Computed values

| Formula | Symmetry | System | Theory | Remark | Result |
|---|---|---|---|---|---|
| monoclinic Na2InSbSe4 | P2/m, No. 10 | - | r2SCAN+rVV10 shifted to the HSE06 gap | - | theoretical onset above band gap 0.86 eV; onset of direct absorption at 10 per μm 2.23 eV; direct absorption at 589 nm 4.4 per μm; efficiency of an ideal solar cell 0.5 μm thick by direct absorption 11.1 % |
| orthorhombic Pt2PdB | Cmcm, No. 63 | (100) face, 8.4 Å film | hybrid DFT (HSE06) | doubtful: it includes the strain energy of another functional's geometry | surface energy 1.66 J/m2 |
| Sr3Hg12TeS14 | C2 | S vacancy | the study of a defect in HSE06 (with r2SCAN+rVV10's lattice and size correction) | - | defect's acceptor level by HSE06, above the valence-band top 1.93 eV; distance of the anion vacancy's deepest level from a band edge, by HSE06 0.23 eV |
| orthorhombic Mn5NiPd6 | Immm, No. 71 | - | DFT (r2SCAN) | - | states at the Fermi level per eV per atom of its element (Mn 3d) 0.17; states at the Fermi level per eV per atom of its element (Ni 3d) 1.40; states at the Fermi level per eV per atom of its element (Pd 4d) 0.14 |
| orthorhombic Ag2NiScF7 | Imm2, No. 44 | - | r2SCAN+U and HSE06 | - | electronic permittivity 2.47; ionic permittivity 8.39; refractive index 1.57; birefringence 0.020; reflectance below the gap 0.049; electronic polarisability 11.9 Å³ per formula unit |
| cubic MgTiIrAl | F-43m, No. 216 | (110) face, top layer MgTiIrAl, then MgTiIrAl | DFT (r2SCAN) | - | surface energy 1.93 J/m2 |
| SrPdTeO6 | P312 | - | DFT (r2SCAN) | - | volume 14.1 Å³/atom |
| wurtzite CdTe | P63mc | interstitial Cd, in the growth that favours it most | r2SCAN+rVV10 with HSE06 band edges | further charges may be stable | formation energy with Fermi level in mid gap 1.27 eV |
| MnFeSe2I | P21/c | - | r2SCAN+rVV10 | - | energy of formation -0.55 eV/atom |
| cubic ScCu2Zn | Fm-3m, No. 225 | - | DFT (r2SCAN) | - | interband ε2 (0.5 eV) 77; interband ε2 (0.75 eV) 38; interband ε2 (1 eV) 30; interband ε2 (1.25 eV) 22; interband ε2 (1.5 eV) 14; interband ε2 (2 eV) 7.1 |
| cubic Ge(110)/tetragonal InGaAs2(100) [zincblende (110)] interface | - | - | r2SCAN+rVV10 with HSE06 band edges | - | valence offset (film less substrate) 0.381 eV; conduction offset (film less substrate) 0.493 eV |
| triclinic CuMgP2O7 | P-1, No. 2 | - | r2SCAN+U | - | electrons per atom (filled shells, Cu 3d) 9.2; band centre from the valence band top (filled shells, Cu 3d) -3.06 eV; electrons per atom (filled shells, P 3p) 1.1; band centre from the valence band top (filled shells, P 3p) -5.44 eV; electrons per atom (filled shells, O 2p) 5.1; band centre from the valence band top (filled shells, O 2p) -3.00 eV |
| Nb12IrAl3 | Pmmm | - | DFT (r2SCAN) | - | reflectance (450 nm) 59 %; reflectance (550 nm) 63 %; reflectance (633 nm) 65 %; reflectance (650 nm) 65 % |
| Sr2PdPt3Al4 | P-4m2 | - | DFT (r2SCAN) | - | quadrupole coupling size (Pd) 185 MHz; highest NQR line (Pd) 55.4 MHz |
| orthorhombic Sc6Ir5Au | Cmmm, No. 65 | - | DFT (r2SCAN) | - | log moment slope with log volume 3.92; hydrostatic bulk modulus 166 GPa |
| monoclinic La2FeGe2 | C2/m, No. 12 | - | DFT (r2SCAN) | - | log moment slope with log volume 0.47; hydrostatic bulk modulus 64.9 GPa |